DFT results

| Compound | Symmetry | Theory | Result | lab value |
|---|---|---|---|---|
| Y3Zn2Si4 | C2/m | DFT-r2SCAN | E_above_hull 0.0 meV per atom; cohesive energy 4.50 eV per atom; electronic density of states at the Fermi level N(EF) 0.26 per eV per atom; band-structure Sommerfeld coefficient γ_band 5.40 mJ/(mol K²); ρ_calc 4.91 g/cm^3 | - |
| Sc4P2SeS | I-4m2 | DFT-r2SCAN | E_above_hull 21 meV per atom; cohesive energy 5.44 eV per atom; electronic density of states at the Fermi level N(EF) 0.37 per eV per atom; band-structure Sommerfeld coefficient γ_band 6.96 mJ/(mol K²); ρ_calc 3.87 g/cm^3 | - |
| YSc2Se4 | P2/m | DFT-r2SCAN | E_above_hull 2 meV per atom; cohesive energy 5.22 eV per atom; electronic density of states at the Fermi level N(EF) 0.30 per eV per atom; band-structure Sommerfeld coefficient γ_band 4.90 mJ/(mol K²); ρ_calc 4.81 g/cm^3 | - |
| PuOsB2 | Pnma | DFT-r2SCAN | E_above_hull 0.0 meV per atom; cohesive energy 6.45 eV per atom; electronic density of states at the Fermi level N(EF) 0.43 per eV per atom; band-structure Sommerfeld coefficient γ_band 4.04 mJ/(mol K²); ρ_calc 15.11 g/cm^3; formation energy per atom including spin-orbit coupling -0.547 eV per atom | - |
| Zr3PdPt2InAl2 | Amm2 | DFT-r2SCAN | E_above_hull 10 meV per atom; cohesive energy 5.66 eV per atom; electronic density of states at the Fermi level N(EF) 0.26 per eV per atom; band-structure Sommerfeld coefficient γ_band 5.40 mJ/(mol K²); ρ_calc 9.46 g/cm^3; formation energy per atom including spin-orbit coupling -0.977 eV per atom | - |
| La4RuIn | F-43m | DFT-r2SCAN | E_above_hull 9 meV per atom; cohesive energy 4.50 eV per atom; electronic density of states at the Fermi level N(EF) 0.71 per eV per atom; band-structure Sommerfeld coefficient γ_band 10.08 mJ/(mol K²); ρ_calc 7.11 g/cm^3 | - |
| Hf5Ir2In4 | Pbam | DFT-r2SCAN | E_above_hull 0.0 meV per atom; cohesive energy 5.65 eV per atom; electronic density of states at the Fermi level N(EF) 0.24 per eV per atom; band-structure Sommerfeld coefficient γ_band 6.2 mJ/(mol K²); ρ_calc 12.95 g/cm^3; formation energy per atom including spin-orbit coupling -0.595 eV per atom | - |
| Pd2AuIn2 | P4/mbm | DFT-r2SCAN | E_above_hull 39 meV per atom; cohesive energy 3.72 eV per atom; electronic density of states at the Fermi level N(EF) 0.34 per eV per atom; band-structure Sommerfeld coefficient γ_band 4.00 mJ/(mol K²); ρ_calc 11.67 g/cm^3; formation energy per atom including spin-orbit coupling -0.431 eV per atom | - |
| Na4Mn3USe8 | R-3m | DFT-r2SCAN | E_above_hull 19 meV per atom; cohesive energy 3.68 eV per atom; electronic density of states at the Fermi level N(EF) 0.14 per eV per atom; band-structure Sommerfeld coefficient γ_band 5.4 mJ/(mol K²); ρ_calc 5.08 g/cm^3; formation energy per atom including spin-orbit coupling -1.208 eV per atom | - |
| Ti6SiTe2 | P-62m | DFT-r2SCAN | E_above_hull 33 meV per atom; cohesive energy 4.75 eV per atom; electronic density of states at the Fermi level N(EF) 0.67 per eV per atom; band-structure Sommerfeld coefficient γ_band 14.31 mJ/(mol K²); ρ_calc 5.92 g/cm^3; formation energy per atom including spin-orbit coupling -0.599 eV per atom | - |
| La12Ni6Te | Im-3 | DFT-r2SCAN | E_above_hull 25 meV per atom; cohesive energy 4.43 eV per atom; electronic density of states at the Fermi level N(EF) 1.25 per eV per atom; band-structure Sommerfeld coefficient γ_band 55.9 mJ/(mol K²); ρ_calc 6.56 g/cm^3; formation energy per atom including spin-orbit coupling -0.363 eV per atom | - |
| Sr2PuHfN4 | P2/m | DFT-r2SCAN | E_above_hull 35 meV per atom; cohesive energy 5.48 eV per atom; electronic density of states at the Fermi level N(EF) 0.01 per eV per atom; band-structure Sommerfeld coefficient γ_band 0.16 mJ/(mol K²); ρ_calc 8.84 g/cm^3; formation energy per atom including spin-orbit coupling -1.460 eV per atom | - |
| La5Cu2Ag | I4/mcm | DFT-r2SCAN | E_above_hull 46 meV per atom; cohesive energy 3.90 eV per atom; electronic density of states at the Fermi level N(EF) 1.08 per eV per atom; band-structure Sommerfeld coefficient γ_band 20.40 mJ/(mol K²); ρ_calc 6.73 g/cm^3 | - |
| Ba4SrIr3O12 | C2/m | DFT-r2SCAN | E_above_hull 5 meV per atom; cohesive energy 5.33 eV per atom; electronic density of states at the Fermi level N(EF) 0.34 per eV per atom; band-structure Sommerfeld coefficient γ_band 15.8 mJ/(mol K²); ρ_calc 7.61 g/cm^3; formation energy per atom including spin-orbit coupling -2.078 eV per atom | - |
| Ba2Am(BO3)2 | C2/m | DFT-r2SCAN | E_above_hull 22 meV per atom; cohesive energy 6.21 eV per atom; electronic density of states at the Fermi level N(EF) 0.08 per eV per atom; band-structure Sommerfeld coefficient γ_band 2.1 mJ/(mol K²); ρ_calc 6.49 g/cm^3; formation energy per atom including spin-orbit coupling -2.941 eV per atom | - |
| Ba3CaRe2O9 | P-3m1 | DFT-r2SCAN | E_above_hull 9 meV per atom; cohesive energy 5.89 eV per atom; electronic density of states at the Fermi level N(EF) 0.17 per eV per atom; band-structure Sommerfeld coefficient γ_band 5.9 mJ/(mol K²); ρ_calc 7.61 g/cm^3; formation energy per atom including spin-orbit coupling -2.624 eV per atom | - |
| Ca3Rh4Ga2 | C2/m | DFT-r2SCAN | E_above_hull 79 meV per atom; cohesive energy 4.34 eV per atom; electronic density of states at the Fermi level N(EF) 0.43 per eV per atom; band-structure Sommerfeld coefficient γ_band 9.27 mJ/(mol K²); ρ_calc 6.12 g/cm^3 | - |
| Y3Ga5 | Cmcm | DFT-r2SCAN | E_above_hull 39 meV per atom; cohesive energy 4.05 eV per atom; electronic density of states at the Fermi level N(EF) 0.49 per eV per atom; band-structure Sommerfeld coefficient γ_band 9.20 mJ/(mol K²); ρ_calc 6.05 g/cm^3 | - |
| Zr3Ti2Ge3 | P63/mcm | DFT-r2SCAN | E_above_hull 0.0 meV per atom; cohesive energy 5.63 eV per atom; electronic density of states at the Fermi level N(EF) 0.46 per eV per atom; band-structure Sommerfeld coefficient γ_band 8.72 mJ/(mol K²); ρ_calc 6.72 g/cm^3 | - |
| ScRh2In | Fm-3m | DFT-r2SCAN | E_above_hull 0.0 meV per atom; cohesive energy 5.25 eV per atom; electronic density of states at the Fermi level N(EF) 0.16 per eV per atom; band-structure Sommerfeld coefficient γ_band 1.52 mJ/(mol K²); ρ_calc 9.30 g/cm^3 | - |
| Sc2Co2Si | C2/c | DFT-r2SCAN | E_above_hull 80 meV per atom; cohesive energy 4.94 eV per atom; electronic density of states at the Fermi level N(EF) 0.46 per eV per atom; band-structure Sommerfeld coefficient γ_band 5.35 mJ/(mol K²); ρ_calc 5.16 g/cm^3 | - |
| TiNiRhSn | F-43m | DFT-r2SCAN | E_above_hull 88 meV per atom; cohesive energy 5.06 eV per atom; electronic density of states at the Fermi level N(EF) 0.86 per eV per atom; band-structure Sommerfeld coefficient γ_band 8.12 mJ/(mol K²); ρ_calc 9.12 g/cm^3; formation energy per atom including spin-orbit coupling -0.544 eV per atom | - |
| Sc6Ni2Cu | Immm | DFT-r2SCAN | E_above_hull 29 meV per atom; cohesive energy 4.42 eV per atom; electronic density of states at the Fermi level N(EF) 1.11 per eV per atom; band-structure Sommerfeld coefficient γ_band 23.49 mJ/(mol K²); ρ_calc 4.35 g/cm^3 | - |
| V2Al5Ge5 | Cmcm | DFT-r2SCAN | E_above_hull 60 meV per atom; cohesive energy 4.04 eV per atom; electronic density of states at the Fermi level N(EF) 0.29 per eV per atom; band-structure Sommerfeld coefficient γ_band 8.3 mJ/(mol K²); ρ_calc 5.07 g/cm^3 | - |
| V4CrGa | C2/m | DFT-r2SCAN | E_above_hull 115 meV per atom; cohesive energy 4.24 eV per atom; electronic density of states at the Fermi level N(EF) 0.71 per eV per atom; band-structure Sommerfeld coefficient γ_band 10.02 mJ/(mol K²); ρ_calc 6.68 g/cm^3 | - |
| KTiTcS3 | P21/m | DFT-r2SCAN | E_above_hull 85 meV per atom; cohesive energy 4.67 eV per atom; electronic density of states at the Fermi level N(EF) 0.19 per eV per atom; band-structure Sommerfeld coefficient γ_band 2.64 mJ/(mol K²); ρ_calc 3.71 g/cm^3 | - |
| La6PaO12 | R-3 | DFT-r2SCAN | E_above_hull 27 meV per atom; cohesive energy 7.04 eV per atom; electronic density of states at the Fermi level N(EF) 0.53 per eV per atom; band-structure Sommerfeld coefficient γ_band 23.9 mJ/(mol K²); ρ_calc 6.53 g/cm^3; formation energy per atom including spin-orbit coupling -3.675 eV per atom | - |
| divanadium carbide (V2C) | P-3m1 | DFT-r2SCAN | E_above_hull 12 meV per atom; cohesive energy 6.21 eV per atom; electronic density of states at the Fermi level N(EF) 0.35 per eV per atom; band-structure Sommerfeld coefficient γ_band 2.49 mJ/(mol K²); ρ_calc 5.86 g/cm^3 | density 5.75 g/cm³ (Mo2C type, x-ray); VC0.5 (alloy, orthorhombic, Pbcn): Sommerfeld coefficient 2.27 mJ/(mol K²) |
| Pd5GaBi | P4/mmm | DFT-r2SCAN | E_above_hull 33 meV per atom; cohesive energy 4.04 eV per atom; electronic density of states at the Fermi level N(EF) 0.19 per eV per atom; band-structure Sommerfeld coefficient γ_band 3.15 mJ/(mol K²); ρ_calc 11.22 g/cm^3; formation energy per atom including spin-orbit coupling -0.356 eV per atom | - |
| SrMgPdZn2 | Imm2 | DFT-r2SCAN | E_above_hull 40 meV per atom; cohesive energy 2.50 eV per atom; electronic density of states at the Fermi level N(EF) 0.44 per eV per atom; band-structure Sommerfeld coefficient γ_band 5.15 mJ/(mol K²); ρ_calc 5.44 g/cm^3 | - |
| AuIn2 | C2/m | DFT-r2SCAN | E_above_hull 87 meV per atom; cohesive energy 2.97 eV per atom; electronic density of states at the Fermi level N(EF) 0.31 per eV per atom; band-structure Sommerfeld coefficient γ_band 2.22 mJ/(mol K²); ρ_calc 10.26 g/cm^3; formation energy per atom including spin-orbit coupling -0.236 eV per atom | AuIn2 (Fm-3m): Sommerfeld coefficient 3.15 mJ/(mol K²), density 10.3 g/cm³, formation enthalpy -18 kcal/mol (298.15 K) |
| YRhAs | Pnma | DFT-r2SCAN | E_above_hull 41 meV per atom; cohesive energy 5.37 eV per atom; electronic density of states at the Fermi level N(EF) 0.67 per eV per atom; band-structure Sommerfeld coefficient γ_band 4.74 mJ/(mol K²); ρ_calc 8.02 g/cm^3 | - |